When ZnGaSnSb₃ (space group Imm2) is calculated with r2SCAN+rVV10, the solar absorptance αs (opaque) is 57 %, the visible light transmittance of a 10 nm film is 32 %, the energy width ΔE of the hyperbolic window is 0.00 eV and the mean ε2 over 800–2500 nm (interband only, no Drude term) is 6.6.
When FeRuS₂ (space group P4̄m2) is calculated with r2SCAN+rVV10, the solar absorptance αs (opaque) is 53 %, the visible light transmittance of a 10 nm film is 26 %, the energy width ΔE of the hyperbolic window is 0.00 eV and the mean ε2 over 800–2500 nm (interband only, no Drude term) is 25.
When Pr2Mn3Cu9As7 (space group P-6) is calculated with DFT (r2SCAN), the solar absorptance αs (opaque) is 49 %, the visible light transmittance of a 10 nm film is 20 %, the energy width ΔE of the hyperbolic window is 0.00 eV and the mean ε2 over 800–2500 nm (interband only, no Drude term) is 18.
We ran r2SCAN+rVV10 on Ba₃AuBi₃ (space group Imm2) and found that its solar absorptance αs (opaque) is 58 %, its visible light transmittance of a 10 nm film is 33 %, its energy width ΔE of the hyperbolic window is 0.00 eV and its mean ε2 over 800–2500 nm (interband only, no Drude term) is 13.
We ran DFT (r2SCAN) on ZrNiGe (space group Pnma) and found that its solar absorptance αs (opaque) is 47 %, its visible light transmittance of a 10 nm film is 24 %, its energy width ΔE of the hyperbolic window is 0.00 eV and its mean ε2 over 800–2500 nm (interband only, no Drude term) is 35.
We ran DFT (r2SCAN) on Sr2Sc2Si2O (space group I4/mmm) and found that its solar absorptance αs (opaque) is 59 %, its visible light transmittance of a 10 nm film is 38 %, its energy width ΔE of the hyperbolic window is 0.00 eV and its mean ε2 over 800–2500 nm (interband only, no Drude term) is 14.
When Ca₃Si₅ (space group Fdd2) is calculated with DFT (r2SCAN), the solar absorptance αs (opaque) is 54 %, the visible light transmittance of a 10 nm film is 31 %, the energy width ΔE of the hyperbolic window is 0.00 eV and the mean ε2 over 800–2500 nm (interband only, no Drude term) is 23.
When Cu₆InO₈ (space group Fm3̄m) is calculated with DFT (r2SCAN), the solar absorptance αs (opaque) is 74 %, the visible light transmittance of a 10 nm film is 66 % and the mean ε2 over 800–2500 nm (interband only, no Drude term) is 7.2.